We ran Eliashberg theory (on r²SCAN's linear response, with PBEsol's spin-orbit correction) on Tl₂Pb (space group P3̄m1, No. 164) (spin-orbit: if heavy) and found that its T_c (isotropic Migdal–Eliashberg) is 3.7 K, its T_c (anisotropic Eliashberg, r2SCAN, any SOC correction included) is 3.9 K, its dimensionless e-ph coupling constant is 1.22, its logarithmic moment ω_log of the Eliashberg spectral function at the r2SCAN level, after any spin-orbit correction is 3.8 meV, its Sommerfeld coefficient γ (r2SCAN, SOC-corrected where applicable) is 6.07 mJ/(mol K²) and its clean-limit London penetration depth (r2SCAN, with any spin-orbit correction) is 50 nm. In experiments on Tl2Pb (phase not stated), the superconducting temperature is 3.8 K.
When CaCo2Si2 (space group I4/mmm) is calculated with isotropic Eliashberg theory in r²SCAN, the T_c (isotropic Migdal–Eliashberg) is 0.0 K.
We ran isotropic Eliashberg theory in r²SCAN on Zr₃Nb₂Ir₃ (space group P6₃/mcm, No. 193) and found that its T_c (isotropic Migdal–Eliashberg) is 1.5 K.
When Li₃Sc₅S₈ (space group R3̄m, No. 166) is calculated with isotropic Eliashberg theory in r²SCAN, the T_c (isotropic Migdal–Eliashberg) is 0.0 K.
We ran isotropic Eliashberg theory in PBEsol on BaSmAl₄ (space group F4̄3m, No. 216) and found that its T_c (isotropic Migdal–Eliashberg) is 1.0 K.